DFT results

| crystal | symmetry | theory | result |
|---|---|---|---|
| Mg3Cu3Bi4 | P-43m | r²SCAN | unit cell volume 264.3 Å³; number of formula units Z 1 |
| ScNbCo2Sb2 | R3m | LDA | unit cell volume (hexagonal axes) 305.9 Å³; number of formula units Z 3 |
| GaAlAs2 | P2/m | GFN1-xTB (tight binding) | unit cell volume 195.5 Å³; number of atoms in the cell 8 |
| LaAuSb2 | P4/nmm | PBEsol, at 300 K with vibrations, on the crystal relaxed again in that | unit cell volume 205.3 Å³; number of atoms in the cell 8 |
| FeB-type YNi | - | GGA-PBE | unit cell volume 162.0 Å³; number of formula units Z 4 |
| Ba2Pt2RhAuB4 | C222 | HSE | unit cell volume 356.7 Å³; number of formula units Z 2 |
| Cu6SnMoS8 | F-43m | r²SCAN | unit cell volume 1257 Å³; number of atoms in the cell 64 |
| NaAuGa | Imm2 | r²SCAN | unit cell volume 246.2 Å³; number of formula units Z 4 |
| CsCl-type YAs | Pm-3m | rMS-RPBEl | unit cell volume (Z = 1) 46.02 Å³ |
| BaI2 | Pnma | PET-OMAD-S (machine-learned potential) | unit cell volume 486.4 Å³; number of atoms in the cell 12 |
| HoTl3 | Pm-3m | PET-OMat-S (machine-learned potential) | unit cell volume 108.1 Å³; number of atoms in the cell 4; volume per atom 27.03 Å³ |
| SrBa3S4 | P4/mmm | GGA-PBEsol | unit cell volume 244.6 Å³; number of formula units Z 1 |
| ordered Sn0.25Ge0.75Te | C2/m | r²SCAN | unit cell volume 448.5 Å³; number of atoms in the cell 16 |
| GeCSi6 | Cmm2 | GGA-PBEsol | unit cell volume (16 atoms) 300.3 Å³ |
| Ho3O2Se | P-3m1 | r²SCAN | unit cell volume (6 atoms) 99.42 Å³ |
| Na3In4Te8 | P422 | r2SCAN+rVV10 | unit cell volume (15 atoms) 483.6 Å³ |